First-principles data

derived from AMSET without the carriers' screening of phonons (r2SCAN's bands fitted to HSE06's, with spin-orbit coupling), and from the phonons' Boltzmann equation (r2SCAN+rVV10) gives NaSbI4 in P2/c (temperature: 300) a peak figure of merit with holes at 600 K for the lattice scaled from 300 K of 0.3. derived from AMSET without the carriers' screening of phonons (r2SCAN's bands fitted to HSE06's, with spin-orbit coupling), and from the phonons' Boltzmann equation (r2SCAN) gives Mg2PN3 in Cmc21 a peak figure of merit with holes at 600 K for the lattice scaled from 300 K of 0.0241.